First-principles data

We ran DFT (r2SCAN) on the (001) surface plane of Ca2Ir2Ge (C2/c, No. 15) (terminated by a half layer of Ge over Ca) and found that its outward displacement of the outermost Ge atoms relative to the slab centre is -0.23 angstrom.
When the (10-10) surface plane of Y3Rh2AgIn3 (P-62m, No. 189) (terminated by a half layer of YAgIn over In) is calculated with DFT (r2SCAN), the outward displacement of the outermost Y atoms relative to the slab centre is -0.39 angstrom, the outward displacement of the outermost Ag atoms relative to the slab centre is -0.01 angstrom and the outward displacement of the outermost In atoms relative to the slab centre is 0.05 angstrom.
We ran DFT (r2SCAN) on the (310) surface plane of La2O2(SO4) (C2/c, No. 15) (terminated by O over 4 O) and found that its outward displacement of the outermost O atoms relative to the slab centre is -0.12 angstrom.
When the (101) surface plane of Ni4PdAlP (P4/mmm, No. 123) (terminated by a half layer of Pd over Ni) is calculated with DFT (r2SCAN), the outward displacement of the outermost Pd atoms relative to the slab centre is -0.08 angstrom.
We ran DFT (r2SCAN) on the (001) surface plane of Al2AsP (I-42d, No. 122) (terminated by a half layer of Al over AsP) and found that its outward displacement of the outermost Al atoms relative to the slab centre is -1.32 angstrom.
We ran r2SCAN+U on the (010) surface plane of CoNb2(P2O7)3 (P2_1/c, No. 14) (terminated by O over O, a half layer of O and O) and found that its outward displacement of the outermost O atoms relative to the slab centre is 0.16 angstrom.
When the (001) surface plane of MoTe2O7 (P2_1/c, No. 14) (terminated by O over MoO2) is calculated with DFT (r2SCAN), the outward displacement of the outermost O atoms relative to the slab centre is 0.13 angstrom.
When the (10-10) surface plane of ScRuGe (P-62m, No. 189) (terminated by Sc over Ge) is calculated with DFT (r2SCAN), the outward displacement of the outermost Sc atoms relative to the slab centre is -0.15 angstrom.
We ran DFT (r2SCAN) on the (100) surface of WRu3 (Pmmn) (ending in WRu3 over WRu3) and found that its outward displacement of the outermost W atoms relative to the slab centre is -0.14 angstrom and its outward displacement of the outermost Ru atoms relative to the slab centre is -0.06 angstrom.
When the (101) surface plane of YRhIr (Imma, No. 74) (terminated by a half layer of Ir over Y) is calculated with DFT (r2SCAN), the outward displacement of the outermost Ir atoms relative to the slab centre is -0.09 angstrom.
When the (112) surface plane of La3MoN5 (I4/mcm, No. 140) (terminated by a half layer of La4N2 over 2 N) is calculated with DFT (r2SCAN), the outward displacement of the outermost N atoms relative to the slab centre is -0.05 angstrom.
We ran r2SCAN+U on the (011) surface plane of MgFe2O4 (Imma, No. 74) (terminated by a half layer of Mg over Fe) and found that its outward displacement of the outermost Mg atoms relative to the slab centre is -0.14 angstrom.
When the (100) surface of CaMg4Au (Pmma) (ending in half a plane of Mg over Mg and CaMgAu) is calculated with DFT (r2SCAN), the outward displacement of the outermost Mg atoms relative to the slab centre is -0.12 angstrom.
We ran r2SCAN+rVV10 on the (110) surface plane of zinc-blende HgSe (terminated by HgSe over HgSe) and found that its outward displacement of the outermost Hg atoms relative to the slab centre is -0.62 angstrom and its outward displacement of the outermost Se atoms relative to the slab centre is 0.22 angstrom.
When the (101) surface plane of PrPd2Si2 (I4/mmm, No. 139) (terminated by a half layer of Pr over Pd) is calculated with DFT (r2SCAN), the outward displacement of the outermost Pr atoms relative to the slab centre is -0.25 angstrom.
We ran DFT (r2SCAN) on the (210) surface plane of TiFeP (Pnma, No. 62) (terminated by P over Ti) and found that its outward displacement of the outermost P atoms relative to the slab centre is 0.05 angstrom.
When the (101) surface plane of URuSb2 (P4/nmm, No. 129) (terminated by Sb over RuSb) is calculated with DFT (r2SCAN), the outward displacement of the outermost Sb atoms relative to the slab centre is 0.12 angstrom.
When the (103) surface plane of LaCo2Ge2 (I4/mmm, No. 139) (terminated by Co over Ge) is calculated with DFT (r2SCAN), the outward displacement of the outermost Co atoms relative to the slab centre is -0.34 angstrom.
When the (010) surface of Ag5VS4F2 (Amm2) (ending in Ag2F over S) is calculated with DFT (r2SCAN), the outward displacement of the outermost F atoms relative to the slab centre is -0.30 angstrom and the outward displacement of the outermost Ag atoms relative to the slab centre is -0.84 angstrom.
We ran DFT (r2SCAN) on the (110) surface plane of thortveitite-type Zn2V2O7 (terminated by O over O and Zn) and found that its outward displacement of the outermost O atoms relative to the slab centre is 0.01 angstrom.
When the (11-21) surface plane of LaIr3Ge2 (P6/mmm, No. 191) (terminated by a half layer of Ir over LaIr2Ge2) is calculated with DFT (r2SCAN), the outward displacement of the outermost Ir atoms relative to the slab centre is -0.55 angstrom.
We ran DFT (r2SCAN) on the (10-10) surface plane of TmAgSi (P-62m, No. 189) (terminated by a half layer of TmAgSi over Ag) and found that its outward displacement of the outermost Tm atoms relative to the slab centre is -0.16 angstrom, its outward displacement of the outermost Ag atoms relative to the slab centre is -0.28 angstrom and its outward displacement of the outermost Si atoms relative to the slab centre is 0.04 angstrom.
We ran r2SCAN+rVV10 on the (210) surface plane of rock-salt PbSe (terminated by a half layer of PbSe over PbSe) and found that its outward displacement of the outermost Se atoms relative to the slab centre is -0.14 angstrom and its outward displacement of the outermost Pb atoms relative to the slab centre is -0.19 angstrom.
We ran DFT (r2SCAN) on the (001) surface plane of Sr2Rh5B4 (Fmmm, No. 69) (terminated by a half layer of Rh over Sr) and found that its outward displacement of the outermost Rh atoms relative to the slab centre is -0.14 angstrom.
We ran DFT (r2SCAN) on the (10-11) surface plane of hcp Ag (terminated by Ag over Ag) and found that its outward displacement of the outermost Ag atoms relative to the slab centre is -0.07 angstrom.
We ran DFT (r2SCAN) on the (110) surface plane of D03 Ta3W (Fm-3m, No. 225) (terminated by Ta3W over Ta3W) and found that its outward displacement of the outermost Ta atoms relative to the slab centre is -0.06 angstrom and its outward displacement of the outermost W atoms relative to the slab centre is -0.17 angstrom.
When the (113) surface plane of Pt4Si (P4/nmm, No. 129) (terminated by 2 Pt over Si) is calculated with DFT (r2SCAN), the outward displacement of the outermost Pt atoms relative to the slab centre is -0.17 angstrom.
When the (110) surface plane of Sr2MnTiO6 (Fm-3m, No. 225) (terminated by a half layer of O over Sr2MnTiO2) is calculated with r2SCAN+U, the outward displacement of the outermost O atoms relative to the slab centre is -0.27 angstrom.
We ran DFT (r2SCAN) on the (110) surface plane of antiperovskite Co3AlC (terminated by a half layer of Co over CoAlC) and found that its outward displacement of the outermost Co atoms relative to the slab centre is -0.17 angstrom.
When the (10-11) surface plane of ScIr3Si7 (R-3c, No. 167) (terminated by a half layer of IrSi over Si, Si, IrSi and Sc) is calculated with DFT (r2SCAN), the outward displacement of the outermost Si atoms relative to the slab centre is 0.00 angstrom and the outward displacement of the outermost Ir atoms relative to the slab centre is -0.42 angstrom.
We ran DFT (r2SCAN) on the (101) surface plane of Mn3Co4Ge (I4/mmm, No. 139) (terminated by a half layer of Ge over Co) and found that its outward displacement of the outermost Ge atoms relative to the slab centre is -0.10 angstrom.
When the (100) surface plane of NaCl-type GaN (terminated by GaN over GaN) is calculated with DFT (r2SCAN), the outward displacement of the outermost Ga atoms relative to the slab centre is -0.05 angstrom and the outward displacement of the outermost N atoms relative to the slab centre is 0.00 angstrom.